Calculated properties

compound; space group; system; theory; remark; net magnetization [μ_B/atom]
Ga2Ti2O7; C2/m, #12; -; r²SCAN; -; 0.00
VFe3; Pm-3m, #221; ε_[111] = +1%, uniaxial; PBEsol; doubtful; 0.68
RuFeIr6; P4/mmm, #123; -; PBEsol; -; 0.00
CdGe8S; R3m, #160; -; r²SCAN; -; 0.00
PuIr2Si2; P4/nmm, #129; -; r²SCAN; not the ground state; 1.03
Sr2AmVO6; Fm-3m; -; r²SCAN; -; 0.60
ScFe6P4; P-6m2; -; r²SCAN; -; 0.00
In2MnHf2S6; C2/m, #12; -; r²SCAN; -; 0.45
K2Ba2O3; C2/m; -; r²SCAN; -; 0.00
Si4O7Te; P-3, #147; -; r²SCAN; -; 0.00
Ru3Ir2Co (10-10); P-3m1, #164; thickness t = 6.9 Å; LDA; -; 0.22
La3SiSb; Cmmm, #65; -; r²SCAN+rVV10; -; 0.00
ordered Ga0.2Al0.8N; Cc, #9; -; r²SCAN; -; 0.00
Cs3WO3N; P212121, #19; -; r²SCAN; -; 0.00
Fe3Rh2Ga; P4/mmm; -; r²SCAN; -; 1.61
Ba2Sr6Ni; Fm-3m, #225; -; r²SCAN; -; 0.05
Mn3Fe3Co2Ni4; P4/mmm, #123; -; r²SCAN; -; 2.31
Zr2MnIn; P4/mmm; at 7.5 GPa; PBEsol; -; 0.69
AgCu2PdCl6; R-3; -; r²SCAN+rVV10; -; 0.10
MnFe2Pd9; P4/mmm, #123; -; r²SCAN; -; 1.15
Fe3NiAs2; Pmc21; -; r²SCAN; -; 0.00
W2CuSn; P3, #143; -; r²SCAN; -; 0.00
Cu5O4(AsO4)2; P-1, #2; -; r²SCAN; -; 0.00
Bi2Se3; C2/m; -; r²SCAN+rVV10; -; 0.00
BaNbTeO6; P-31c, #163; -; r²SCAN; -; 0.00
AgCuAl2S4; I-4, #82; -; r²SCAN; -; 0.00
Co2GeS4; I-42m, #121; -; r²SCAN; -; 0.00
Nb2NiB2; Cmmm, #65; -; r²SCAN; -; 0.00
BiCrF6; R-3, #148; -; TM; -; 0.38
RhAg5; P4/mmm, #123; -; AM05; -; 0.09
KTlPaI6; P-31c, #163; -; r²SCAN+rVV10; -; 0.00
europous iodide (EuI2); Pnma, #62; -; r²SCAN+rVV10; -; 2.33